DFT results

Formula; Symmetry; measured; Theory; Remark; E_f [eV/atom]
Cu1 Ti1 Zr1; Cmmm; -; PET-OMat-S (machine-learned potential); -; -0.1
Bi2TiO5; C2/c; -; r2SCAN; -; -2.0
As2 F12 Zn1; P-1; -; r2SCAN+rVV10; -; -2.4
In3 P1 S3; Pmn2_1; -; r2SCAN; -; -0.6
Ge4 Se1 Te3; Pmc2_1; -; TM; doubtful: it includes the strain energy of another functional's geometry; -0.1
NiC2N2Se2; C2/m; -; rVV10; -; 0.2
Ga5 Sr1; P6/mmm; -; PBEsol; -; -0.3
Ba1 Ge1 Hg1 Se4; Ama2; -; r2SCAN+rVV10; -; -1.0
Ca8 Co1 O28 Si8 Zn3; P-4; -; r2SCAN+U; -; -3.1
Ag1 F5 Mn1; P-1; -; r2SCAN+U; -; -2.2
chalcopyrite BeSnAs2; -; -; r2SCAN; -; -0.3
rock-salt TaC; -; formation enthalpy = -146.5 kJ/mol, or -0.7592 eV/atom (298 K); r2SCANh; -; -0.7